Simulation summary

barium hexagallate (BaGa12O19); r2SCAN+rVV10; net moment: 0.00 μB/formula unit
Fe3InSn2 (space group P6/mmm); DFT (r2SCAN); total spin moment: 0.00 μB per formula unit
MnSn2F6 (space group P1); DFT (r2SCAN); magnetic moment: 0.00 μB per formula unit
Ag11Hg6Ge6SbS24 (space group P1); r2SCANh; total spin moment per formula unit: 0.00 μB
V3S5Se (space group P3m1); rVV10+SOC (remark: another spin order may be lower); total magnetic moment: 2.51 μB per formula unit
K3Pd8Hg (space group R-3m); DFT (r2SCAN) (remark: the magnetic order is undecided); magnetic moment: 0.93 μB per formula unit
BaAgP (space group P63/mmc); DFT (r2SCAN); magnetic moment: 0.00 μB/formula unit
Pb2TiRuO6 (space group Pmm2); vdW-DF-cx (remark: another spin order may be lower); total magnetization per formula unit: 0.65 Bohr magnetons
Zr2MoPd (space group P4/mmm); r2SCAN+rVV10; net magnetic moment: 0.00 μB per formula unit
Sr2RhTaO6 (space group I4/m); r2SCANh; total spin moment: 0.00 μB per formula unit
Ru3Ga (space group P63/mmc); LAK; total magnetic moment: 2.83 μB per formula unit
V3S5 (space group P-1); DFT (r2SCAN); total magnetic moment: 5.00 μB/formula unit
V6PtAu (space group Pm-3); DFT (r2SCAN); total spin moment: 0.00 μB per formula unit
Fe3NiB4 (space group Pm); DFT-PBEsol (remark: another spin order may be lower); total spin moment: 2.27 μB per formula unit
AgMn2AlO4 (space group I-42m); hybrid DFT (HSE06) (remark: not the ground state); total magnetic moment: 10.0 μB per formula unit
RuFe2Pt (space group P4/mmm); DFT-PBE (remark: not the ground state); magnetic moment: 7.34 μB/formula unit